- manganese chromium oxide (MnCr5O16) in P2_1/c: r2SCAN+U (remark: the magnetic order is undecided) magnetic moment per formula unit 1.00 μB
- KVS2O8 in C2/m: rMGGAC (remark: other calculations of this phase find no net moment) magnetic moment per formula unit 2.00 μB
- intermetallic Fe2Sn in Cmmm: r2SCAN magnetic moment per formula unit 0.00 μB
- intermetallic PdIr3Co6 in Pm: PBEsol (remark: another spin order may be lower) magnetic moment per formula unit 10.73 μB
- intermetallic ZrMnIr in Imma: PBEsol magnetic moment per formula unit 0.00 μB
- FePbGe in Ima2: PBEsol (remark: another spin order may be lower) magnetic moment per formula unit 1.63 μB
- Cs2RbK(O2)2 in C2: r2SCAN magnetic moment per formula unit 0.00 μB
- scandium gold iron oxide (ScAu2FeO4) in C2/m: r2SCAN magnetic moment per formula unit 0.00 μB
- copper gallium tin sulfide (CuGaSnS4) in Imma: HSE06+D3 magnetic moment per formula unit 0.00 μB
- barium nickel tungstate in Fm-3m: LDA (remark: other calculations of this phase find no net moment) magnetic moment per formula unit 2.0 μB
- Fe2OCl2 in Fddd: r2SCAN+U magnetic moment per formula unit 0.00 μB
- SrCaMnSeO6 in I-4: HSE06 (remark: not the ground state) magnetic moment per formula unit 3.0 μB